DFT results

1. Ca12Be17O29 in F-43m: r2SCAN shifted to the HSE06 gap direct-transition absorption onset at α = 10 × 10⁴ cm⁻¹ 7.49 eV, optical absorption coefficient for vertical transitions at a wavelength of 589 nm 0.00 per μm, ideal solar cell efficiency for a 0.5 μm thick absorber with direct absorption only 0.0 %
2. Li4Be3(AsO4)3Cl in P-43n: r2SCAN shifted to the HSE06 gap direct-transition absorption onset at α = 10 × 10⁴ cm⁻¹ 7.40 eV, optical absorption coefficient for vertical transitions at a wavelength of 589 nm 0.00 per μm, ideal solar cell efficiency for a 0.5 μm thick absorber with direct absorption only 0.0 %
3. cubic PbZrO3: r2SCAN shifted to the HSE06 gap direct-transition absorption onset at α = 10 × 10⁴ cm⁻¹ 4.09 eV, optical absorption coefficient for vertical transitions at a wavelength of 589 nm 0.00 per μm, ideal solar cell efficiency for a 0.5 μm thick absorber with direct absorption only 1.3 %
4. cubic KPdF3 in #221: r2SCAN shifted to the HSE06 gap direct-transition absorption onset at α = 10 × 10⁴ cm⁻¹ 4.04 eV, optical absorption coefficient for vertical transitions at a wavelength of 589 nm 0.00 per μm, ideal solar cell efficiency for a 0.5 μm thick absorber with direct absorption only 0.0 %